Simulation summary

crystal & space group & method & result \\
\hline
Y-Ir-Zn compound Y$_{2}$IrZn & Fm$\bar{3}$m, no. 225 & r2SCAN & unscreened Drude plasma energy 5.06 eV; lowest plasmon energy 12.96 eV; solar absorptance at zero transmittance 43 %; daylight transmittance of a 10 nm film 51 %; average interband contribution to Im(ε) in the 800–2500 nm range 33 \\
yttrium rhodium antimonide YRh$_{6}$Sb$_{4}$ & P$\bar{6}$m2, no. 187 & r2SCAN & unscreened Drude plasma energy 2.54 eV; minimum unscreened plasma energy over polarizations 2.43 eV; lowest plasmon energy 18.84 eV; solar absorptance at zero transmittance 49 %; daylight transmittance of a 10 nm film 22 %; hyperbolic window width 0.00 eV \\
yttrium rhodium silicide Y$_{2}$RhSi & Amm2, no. 38 & r2SCAN & unscreened Drude plasma energy 2.97 eV; minimum unscreened plasma energy over polarizations 2.12 eV; lowest plasmon energy 14.74 eV; −Re(ε)/Im(ε) at a wavelength of 633 nm 0.27; solar absorptance at zero transmittance 41 %; daylight transmittance of a 10 nm film 26 % \\
Ni-Pt-Cu-Sn compound NiPtCuSn & Pmmm, no. 47 & r2SCAN & unscreened Drude plasma energy 6.03 eV; minimum unscreened plasma energy over polarizations 4.66 eV; lowest plasmon energy 15.70 eV; −Re(ε)/Im(ε) at a wavelength of 633 nm 0.13; solar absorptance at zero transmittance 39 %; daylight transmittance of a 10 nm film 24 % \\
niobium manganese boride NbMn$_{3}$B$_{2}$ & P6/mmm, no. 191 & r2SCAN & unscreened Drude plasma energy 4.25 eV; minimum unscreened plasma energy over polarizations 3.30 eV; lowest plasmon energy 15.63 eV; −Re(ε)/Im(ε) at a wavelength of 633 nm 0.04; solar absorptance at zero transmittance 42 %; daylight transmittance of a 10 nm film 22 % \\
Sc-Ir-Pd-Sn compound ScIrPdSn & F$\bar{4}$3m, no. 216 & r2SCAN & unscreened Drude plasma energy 5.22 eV; lowest plasmon energy 13.72 eV; solar absorptance at zero transmittance 46 %; daylight transmittance of a 10 nm film 35 %; average interband contribution to Im(ε) in the 800–2500 nm range 27 \\
Sc-Pt-Ga compound Sc$_{3}$Pt$_{2}$Ga$_{4}$ & C2/m, no. 12 & r2SCAN & unscreened Drude plasma energy 3.31 eV; minimum unscreened plasma energy over polarizations 2.98 eV; lowest plasmon energy 14.42 eV; solar absorptance at zero transmittance 47 %; daylight transmittance of a 10 nm film 26 %; hyperbolic window width 0.00 eV \\
praseodymium iridium germanide PrIrGe$_{2}$ & Immm, no. 71 & r2SCAN & unscreened Drude plasma energy 3.10 eV; minimum unscreened plasma energy over polarizations 2.24 eV; lowest plasmon energy 16.48 eV; solar absorptance at zero transmittance 51 %; daylight transmittance of a 10 nm film 30 %; hyperbolic window width 0.00 eV \\
rhodium arsenide RhAs$_{2}$ & Pnnm, no. 58 & r2SCAN & unscreened Drude plasma energy 3.43 eV; minimum unscreened plasma energy over polarizations 2.89 eV; lowest plasmon energy 0.93 eV; interband transition threshold 1.02 eV; width of the transparency window above the plasmon 0.09 eV; solar absorptance at zero transmittance 56 % \\
Ru-Ir compound Ru$_{4}$Ir$_{5}$ & I4/mmm, no. 139 & r2SCAN & unscreened Drude plasma energy 8.00 eV; minimum unscreened plasma energy over polarizations 7.76 eV; −Re(ε)/Im(ε) at a wavelength of 633 nm 0.57; solar absorptance at zero transmittance 21 %; daylight transmittance of a 10 nm film 8 %; hyperbolic window width 0.00 eV \\
calcium iridium nitride Ca$_{3}$IrN$_{3}$ & P6$_{3}$/m, no. 176 & r2SCAN & unscreened Drude plasma energy 1.61 eV; minimum unscreened plasma energy over polarizations 1.14 eV; lowest plasmon energy 12.22 eV; solar absorptance at zero transmittance 74 %; daylight transmittance of a 10 nm film 69 %; hyperbolic window width 0.26 eV \\
Ru2PtGa3 & Cmmm & r2SCAN & unscreened Drude plasma energy 5.01 eV; minimum unscreened plasma energy over polarizations 4.37 eV; lowest plasmon energy 20.25 eV; solar absorptance at zero transmittance 47 %; daylight transmittance of a 10 nm film 26 %; hyperbolic window width 0.00 eV \\
zirconium rhodium silicide Zr$_{4}$Rh$_{7}$Si$_{6}$ & Im$\bar{3}$m, no. 229 & r2SCAN & unscreened Drude plasma energy 1.99 eV; lowest plasmon energy 19.11 eV; solar absorptance at zero transmittance 47 %; daylight transmittance of a 10 nm film 20 %; average interband contribution to Im(ε) in the 800–2500 nm range 16 \\
Rh-Cu-In compound Rh$_{2}$CuIn & Fm$\bar{3}$m, no. 225 & r2SCAN & unscreened Drude plasma energy 6.04 eV; −Re(ε)/Im(ε) at a wavelength of 633 nm 0.11; solar absorptance at zero transmittance 39 %; daylight transmittance of a 10 nm film 25 %; average interband contribution to Im(ε) in the 800–2500 nm range 21 \\
LaPtIn3 & I4mm & r2SCAN & unscreened Drude plasma energy 4.74 eV; minimum unscreened plasma energy over polarizations 4.31 eV; lowest plasmon energy 11.73 eV; −Re(ε)/Im(ε) at a wavelength of 633 nm 0.12; solar absorptance at zero transmittance 41 %; daylight transmittance of a 10 nm film 25 % \\
Mg-Pd-Ga compound Mg$_{3}$PdGa & Pm, no. 6 & r2SCAN & unscreened Drude plasma energy 4.97 eV; minimum unscreened plasma energy over polarizations 4.32 eV; lowest plasmon energy 12.28 eV; −Re(ε)/Im(ε) at a wavelength of 633 nm 0.70; solar absorptance at zero transmittance 27 %; daylight transmittance of a 10 nm film 18 % \\